crystal & symmetry & system & functional & result \\
\hline
MgBeTe2 & I-42d & Cl on Te's site & the study of a defect in HSE06 (with r2SCAN+rVV10's lattice and size correction) & acceptor transition level of the defect above the valence band maximum (HSE06) 2.81 eV; min(E$_T$ − E$_V$, E$_C$ − E$_T$) for the deepest defect level in HSE06 0.34 eV; HSE06 depth of the Cl donor level below the CBM 0.34 eV \\
LaPtGeSi2 & I4mm & - & r²SCAN & EFG asymmetry parameter η at the La site 0.00; V$_{zz}$ at the Ge nucleus -3.77 ×10²¹ V/m²; EFG asymmetry parameter η at the Ge site 0.00 \\